{"formula": "strontium ruthenium antimonide SrRu2Sb2", "sg": "I4/mmm, No. 139", "xc": "r2SCAN", "Im ε_inter at ħω = 0.5 eV": 11, "Im ε_inter at ħω = 0.75 eV": 13, "Im ε_inter at ħω = 1 eV": 17, "Im ε_inter at ħω = 1.25 eV": 18, "Im ε_inter at ħω = 1.5 eV": 19, "Im ε_inter at ħω = 2 eV": 16}
{"formula": "Hf-Tc-Al compound Hf2TcAl", "sg": "Fm-3m, No. 225", "xc": "r2SCAN", "E_f [eV/atom]": -0.46}